First-principles data

CaSr2PN (No. 123) by r2SCAN meta-GGA -> VB1–VB2 splitting 0.00 eV
RbNaTl2Cl4 (P2/m) by r2SCAN+rVV10 -> VB1–VB2 splitting 0.58 eV